Calculated properties

SrSn4Te6 (P1) by r2SCAN+rVV10 => electron effective mass at 14° from the normal to the ab plane 0.14 m₀, electron effective mass m_e* (24° off the b-axis) 1.6 m₀, effective mass m_n* for electrons 21° away from [1−10] 3.0 m₀
Ga8NiSc2 (P4/mmm, no. 123) by r²SCAN => reflectance at a wavelength of 450 nm 64 %, reflectance at a wavelength of 550 nm 64 %, reflectance at a wavelength of 633 nm 61 %, reflectance at a wavelength of 650 nm 61 %
P-4m2 Ga2AsP(100) [zincblende (110)] on P42/ncm AuBr(001) by r2SCAN+rVV10 with HSE06 band edges => VBM of the film relative to the substrate 0.50 eV, CBM of the film relative to the substrate -0.25 eV
AgCuAlInS4 (I-4) by r²SCAN => bulk modulus K 74 GPa
CuGaSe2(110)/YF3(010) stack by r2SCAN+rVV10 => ideal work of separation 0.209 J/m2, minimum interfacial distance 1.91 Å, interface dipole 0.480 eV
Engel's salt (KMgH9C2O10) by HSE06 => high-frequency relative permittivity 2.24, optical refractive index 1.50, birefringence 0.124, reflectance in the transparent region below the gap 0.040, high-frequency polarizability α_∞ 14.6 Å³ per formula unit [measured: refractive index 1.542 (triclinic, at 589 nm, greatest principal value)]
InCu2Y2 (P4/mbm, no. 127) by r²SCAN => lightness in the CIE L*a*b* color space 73, a* coordinate in CIELAB color space 6, b* 0.00, chroma C* 6
ZnPtSr2 (Amm2, no. 38) by r²SCAN => ε_2^inter(0.5 eV) 36, ε_2^inter(0.75 eV) 36, ε_2^inter(1 eV) 22, ε_2^inter(1.25 eV) 18, ε_2^inter(1.5 eV) 14, ε_2^inter(2 eV) 12
V2RbIO8 (C2/m, no. 12) by r²SCAN => hole effective mass along b 1.9 m₀, effective hole mass along a direction tilted 2° from the normal to the b–c plane 3.0 m₀, hole mass 2° off the c-axis 16 m₀
strontium carbonate (P21/m, no. 11) by HSE06 => theoretical band-gap energy 6.5 eV
AuSr3PO2 (P3m1, no. 156) by r²SCAN => ΔH_f -2.1 eV atom⁻¹
TiGeO4 (Cmmm, no. 65) by r²SCAN => % change in a per 1% change in cell volume 0.41, axial strain ε_b (%) at a volume strain of 1% 0.41, % change in c per 1% change in cell volume 0.19
Au6Mg5Sc (Immm, no. 71) by r²SCAN => C11 158 GPa, C12 78.3 GPa, C13 45.7 GPa, C22 119 GPa, C23 83.8 GPa, C33 157 GPa
rubidium trisulfide (Cmc21, no. 36) by r2SCAN and r2SCAN+rVV10 => refractive index for light polarized along the a axis 2.080, index of refraction for b-polarized light 1.771, index of refraction for c-polarized light 1.873
CuAu-ordered Ga2AsP (P-4m2), (001) surface, ending in half a plane of Ga over As, from the bulk band edges by r²SCAN => surface ionization potential (IP) 4.8 eV
In4CdAs4S (R3m, no. 160), Mg incorporated on the In sublattice (Mg_In), at (0, 0, 0.4) on Wyckoff site 3a, growth optimized to form this defect by r2SCAN+rVV10 with HSE06 band edges => midgap formation energy 0.86 eV
Ga8Ag2Cu (Immm, no. 71) by r²SCAN => closest Cu–Ga contact distance 2.48 Å, Ga–Ga nearest-neighbor distance 2.63 Å, closest Ag–Ga contact distance 2.71 Å
GaScS3 (Pnma, no. 62), electrons by HSE06 with spin–orbit coupling => thermopower S with 1e+18 carriers/cm³ at 300 K -629 uV/K, thermopower S with 1e+19 carriers/cm³ at 300 K -431 uV/K, thermopower S with 1e+20 carriers/cm³ at 300 K -240 uV/K, thermopower S with 1e+21 carriers/cm³ at 300 K -91 uV/K
shandite-type SnInCo3S2, Br incorporated on the S sublattice (Br_S) by r2SCAN with HSE06 band edges => ε(1+/0) − E_v 0.71 eV, E_c − ε(1+/0) 0.01 eV
C22H20B2F8N4 (P-1) by r2SCAN+rVV10 => Bader partial charge averaged over C sites 0.19 e, Bader partial charge averaged over H sites 0.15 e, Bader partial charge averaged over B sites 2.51 e, Bader partial charge averaged over N sites -1.33 e, Bader partial charge averaged over F sites -0.87 e
ordered Ta0.5Nb0.5W (F-43m, no. 216) by r²SCAN => ε_2^inter(0.5 eV) 45, ε_2^inter(0.75 eV) 33, ε_2^inter(1 eV) 15, ε_2^inter(1.25 eV) 18, ε_2^inter(1.5 eV) 22, ε_2^inter(2 eV) 21
MnNbS4 (P2/m) by r2SCAN+rVV10 => shear modulus G 19.2 GPa, modulus of elasticity 48.6 GPa, lateral contraction ratio ν 0.27, ρ_calc 3.85 g cm⁻³, bulk modulus (K) 30.6 GPa, A_U 6.6
Zr3BTe (Cmcm, no. 63) by r²SCAN => C11 231 GPa, C12 82.5 GPa, C13 73.7 GPa, C22 155 GPa, C23 87.6 GPa, C33 249 GPa
TiCa4As4 (C2/c, no. 15) by r²SCAN => cell volume per atom 23 Å³/atom
CeHCl2 (P63/mmc, no. 194) by r2SCAN+rVV10 => ΔH_f -2.1 eV atom⁻¹
PdAg2O2 (Immm, no. 71) by r2SCAN shifted to the HSE06 gap => RI at 589 nm (along a) 3.35, refractive index n_b at 589 nm 3.06, refractive index n_c at 589 nm 3.35
Zn4AgY (P6/mmm, no. 191) by r²SCAN => Re ε_r at 633 nm wavelength -16, dielectric loss factor ε″ at 633 nm wavelength 11
Dy5Si3C (P63/mcm) by r²SCAN => ε_2^inter(0.5 eV) 28, ε_2^inter(0.75 eV) 18, ε_2^inter(1 eV) 29, ε_2^inter(1.25 eV) 23, ε_2^inter(1.5 eV) 14, ε_2^inter(2 eV) 14
Pm-3m TiTc(111) on C2/m As2Te3(001) by r2SCAN+rVV10 with HSE06 band edges (remark: this method failed a lab check: a barrier's change between two metals on one substrate) => n-type Schottky barrier height 0.07 eV, p-type Schottky barrier height 0.60 eV
hexagonal close-packed aluminum, -0.8% uniaxial deformation along [0001] by HISS => lowest optical-branch frequency at the BZ center (negative for an imaginary mode) 155.4 cm^-1
IrNb2Ta (P42/mmc, no. 131) by r²SCAN (remark: metallic, and in good metals electrons carry most of the heat) => electron thermal conductivity k_e at 300 K (WF law) 30 W m⁻¹ K⁻¹, bulk-to-shear modulus ratio 2.04, longitudinal sound velocity 5.43 km/s, transverse acoustic velocity 2.95 km/s, Debye-averaged speed of sound 3.30 km/s, characteristic Debye temperature Θ 381 K, κ_ph,min 0.95 W m⁻¹ K⁻¹
Pt3Co13 (P-6m2, no. 187) by r²SCAN => Co root mean square displacement (1D RMSD) at 298 K 0.077 Å, Pt root mean square displacement (1D RMSD) at 298 K 0.066 Å